First-principles data

crystal & symmetry & method & result \\
\hline
In4Se3S & Cm & rev-vdW-DF2 & volume of the conventional unit cell (16 atoms) 464.5 Å³; volume per atom 29.03 Å³ \\
BaCoO$_2$ & Cmme, orthorhombic & SevenNet-0 (machine-learned potential) & volume of the conventional unit cell 250.5 Å³; number of atoms in the cell 16 \\